r2SCAN+rVV10 gives Ho5V2O12 in No. 12 a density-of-states mass of the electrons of 7.60 mₑ, a density-of-states mass of the holes of 3.24 mₑ, an electrons' least distance to the next band, among the states near their edge of 0.03 eV, an electron mass in the lightest direction of 1.69 mₑ, a distance from the electrons' edge to the other spin's of 0.13 eV and an electrons' distance to the next band at their edge of 0.04 eV.